## trigonal Sb2Te (0001)/rhombohedral Bi2Te3 (0001) stack
r2SCAN+rVV10 results
remark: this method failed a lab check: work of separation
ideal work of separation: 0.41 J/m2

## P63/mcm Ti5Si3(0001) on F-43m GaP(111)B
r2SCAN+rVV10 results
remark: this method failed a lab check: work of separation
ideal work of separation: 2.96 J/m2

## Cr (110) on an ε-TaN-type TaN (10−11) substrate
r2SCAN+rVV10 results
ideal work of separation: 3.77 J/m2
interfacial work of adhesion (bounded above by 2γ of the metal): 3.77 J/m2
angle of contact: 78 degrees
metal–substrate distance: 1.53 angstrom

## Pm-3m BaNbO3(110) on P4/mbm V3B2(201)
r2SCAN+rVV10 results
ideal work of separation: 2.68 J/m2
minimum atom–atom distance between film and substrate: 1.90 angstrom
work function of BaNbO3 minus that of V3B2: -1.59 eV

## Fm-3m Ar(110) on Pm-3m BaSnO3(110), fit 2
r2SCAN+rVV10 results
ideal work of separation: 0.132 J/m2
minimum atom–atom distance between film and substrate: 3.40 angstrom
dipole-induced potential shift at the interface: -0.199 eV

## P-4m2 InGaSb2(100) [zincblende (110)] on P-4m2 CdZnTe2(112) [zincblende (110)], fit 4
r2SCAN+rVV10 results
work of separation W_sep: 0.96 J/m2
d_min across the interface: 2.63 angstrom
dipole-induced energy shift at the interface: -0.18 eV

## orthorhombic SrNbO3 (010)/tetragonal PbTiO3 (100) stack
r2SCAN+rVV10 results
remark: this method failed a lab check: work of separation
ideal work of separation: 3.17 J/m2

## Fm-3m BaO(100) on P42/mnm SnO2(100)
r2SCAN+rVV10 results
ideal work of separation: 0.645 J/m2
minimum atom–atom distance between film and substrate: 2.86 angstrom
dipole-induced potential shift at the interface: -2.53 eV

## orthorhombic ZnSiN2 (010)/cubic BAs (110) stack
r2SCAN+rVV10 results
ideal work of separation: 1.87 J/m2
minimum atom–atom distance between film and substrate: 1.46 angstrom
dipole-induced potential shift at the interface: -0.66 eV

## rhombohedral LaAlO3 (0001)/orthorhombic Si2N2O (110) stack
r2SCAN+rVV10 results
ideal work of separation: 2.15 J/m2
minimum atom–atom distance between film and substrate: 1.67 angstrom
dipole-induced potential shift at the interface: -2.73 eV

## TiSi2 (111) [Fddd]/cubic TiN (100) stack
r2SCAN+rVV10 results
ideal work of separation: 1.21 J/m2
minimum atom–atom distance between film and substrate: 1.84 angstrom
work function of TiSi2 minus that of TiN: 1.73 eV

## cubic Ba2MgWO6 (110)/cubic KBr (110) stack
r2SCAN+rVV10 results
ideal work of separation: 0.50 J/m2
minimum atom–atom distance between film and substrate: 2.55 angstrom
dipole-induced potential shift at the interface: 0.88 eV

## cubic KH (110)/orthorhombic AlGaN2 (100) [wurtzite (11-20)] stack
r2SCAN+rVV10 results
ideal work of separation: 1.29 J/m2
minimum atom–atom distance between film and substrate: 1.65 angstrom
dipole-induced potential shift at the interface: -2.92 eV

## Fm-3m LiF(100) on R-3m Ba3V2O8(01-15)
r2SCAN+rVV10 results
ideal work of separation: 0.576 J/m2
minimum atom–atom distance between film and substrate: 1.97 angstrom
dipole-induced potential shift at the interface: -0.579 eV

## tetragonal AlInAs2 (100) [zincblende (110)]/monoclinic MnPS3 (001) stack
r2SCAN+rVV10 results
ideal work of separation: 0.21 J/m2
minimum atom–atom distance between film and substrate: 3.58 angstrom
dipole-induced potential shift at the interface: 0.12 eV

## cubic MgSe2 (100)/tetragonal SnO2 (110) stack
r2SCAN+rVV10 results
ideal work of separation: 1.33 J/m2
minimum atom–atom distance between film and substrate: 2.02 angstrom
dipole-induced potential shift at the interface: -0.796 eV